DFT results

Formula & Symmetry & Theory & Lithium electric field gradient (V$_{zz}$) [×10²¹ V/m²] & Arsenic electric field gradient (V$_{zz}$) [×10²¹ V/m²] & Asymmetry parameter of the electric field gradient at As & Absolute value of the nuclear quadrupole coupling constant of arsenic [MHz] & Highest As NQR frequency [MHz] \\
\hline
CeLi$_2$As$_2$ & P$\bar{3}$m1 & DFT-r2SCAN & 0.00 & 2.12 & 0.00 & 16.0 & 7.98 \\